Calculated properties

r²SCAN gives Ta2NbIr (P4_2/mmc) a real permittivity ε′ at 633 nm of 3.5 and an ε″(633 nm) of 38.
r²SCAN predicts that Cu3FeS4 (I-42m) has a G-modulus of 22.0 GPa, a modulus of elasticity of 60.8 GPa, a Poisson coefficient of 0.38, a ρ_calc of 4.41 g/cm3, a bulk modulus under hydrostatic loading of 85.5 GPa and a universal elastic anisotropy index of 0.77. In the lab, Cu3FeS4 (idaite) shows a density of 4.2 g/cm³ (specific gravity).
r²SCAN predicts that Na5Eu4Si4O16F (I-4) has an average phonon frequency of the Na atoms of 153 cm^-1, an average phonon frequency of the Eu atoms of 141 cm^-1, an average phonon frequency of the Si atoms of 588 cm^-1, an average phonon frequency of the O atoms of 450 cm^-1 and an average phonon frequency of the F atoms of 245 cm^-1.
r²SCAN gives LaY3Pd4O10 (Pm) an a-axis lattice constant of 6.476 Å, a unit-cell parameter b of 5.511 Å, a lattice parameter c of 6.485 Å, a ρ_calc of 7.112 g/cm3, an average nearest-neighbor distance of 2.094 Å and an interaxial angle β in the conventional cell of 90.14 degrees.
r²SCAN gives the (100) surface of La2MgIn8 (P4/mmm) (ending in La2MgIn3 over 5 In) a WF of 3.30 eV.
GGA-PBEsol predicts that the (01-12) surface of TiMnRu2Si2 (P-3m1) (no spin) has a WF of 4.72 eV.
r2SCAN+rVV10 with HSE06 band edges predicts that a monoclinic Y2Si2O7 (110)/tetragonal LaCuOS (001) junction has a VBO (Y2Si2O7 − LaCuOS) of -2.17 eV and a CBO (Y2Si2O7 − LaCuOS) of 1.59 eV.
HSE gives Sn2O3 (R-3) a calculated lowest direct bandgap of 3.51 eV and a calculated electronic band gap Eg with SOC included of 3.21 eV.